| crystal | symmetry | functional | inelastic lifetime τ of 2 eV electrons in the G0W0 approximation [fs] | G0W0 electron inelastic mean free path at 2 eV [nm] | G0W0 electron inelastic mean free path at 5 eV [nm] | τ_h at 2 eV (G₀W₀) [fs] | G0W0 hole inelastic mean free path at 2 eV [nm] |
|---|---|---|---|---|---|---|---|
| In2IrLi | Fm-3m | G0W0 from r²SCAN | 10.0 | 8.3 | 2.8 | 6.9 | 1.8 |
| AgZn3 | P-6m2 | G0W0 from r²SCAN | 24.5 | 30.2 | 6.0 | 13.7 | 17.5 |
| Hf3Ti | P-6m2 | G0W0 from r²SCAN | 3.0 | 0.9 | 0.4 | 3.5 | 1.1 |
| BSc3Sn | Pm-3m | G0W0 from r²SCAN | 6.55 | 1.3 | 0.3 | 4.3 | 2.2 |
| NSc2 | R-3m | G0W0 from r²SCAN | 2.6 | 0.9 | 0.2 | 1.9 | 0.66 |
| D022 Al3Ti | - | G0W0 from r²SCAN | 7.1 | 2.1 | 1.2 | 5.3 | 4.2 |
| TiNi3H | Pm-3m | G0W0 from r²SCAN | 1.9 | 0.7 | 0.9 | 7.0 | 1.2 |
| Bi4GaIn3 | P-43m | G0W0 from r²SCAN | 9.1 | 5.6 | 1.32 | 3.9 | 2.2 |